Simulation summary

| compound | space group | theory | colour CIELAB (L*) | colour CIELAB (a*) | colour CIELAB (b*) | colour CIELAB (C*) |
|---|---|---|---|---|---|---|
| Au5 Cu2 La4 | P2/m | r2SCAN meta-GGA | 77 | 3 | 12 | 12 |
| Ba2 N1 Rh1 Zn1 | P4/mmm | r2SCAN+rVV10 | 77 | -4 | 1 | 4 |
| Pt7 Sb2 Sn1 | I4/mmm | r2SCAN meta-GGA | 81 | 1 | 4 | 4 |
| Bi1 Sb2 Zr2 | P4/mbm | r2SCAN meta-GGA | 76 | -1 | 1 | 1 |
| B1 Bi1 Hf2 | P6₃/mmc | r2SCAN meta-GGA | 81 | -1 | 8 | 8 |
| Hf2 N1 Pt1 V1 | P4/mmm | r2SCAN meta-GGA | 75 | 2 | -2 | 3 |
| B2 Ga1 Rh5 Zn2 | P4/mbm | r2SCAN meta-GGA | 74 | 1 | 0.00 | 1 |
| Bi1 S4 Sr2 | Pbam | r2SCAN+rVV10 | 46 | -4 | -10 | 11 |
| Ir4 Si3 Y2 Zn1 | P4̄m2 | r2SCAN meta-GGA | 78 | -1 | 1 | 2 |
| CaLaAu2Sb2 | P63/mmc | r2SCAN+rVV10 | 68 | 2 | -10 | 10 |
| Pt2 Sb1 Te1 | R3m | r2SCAN+rVV10 | 84 | 1 | 7 | 7 |
| Au1 Co8 | I4/mmm | r2SCAN meta-GGA | 85 | 0.00 | 4 | 4 |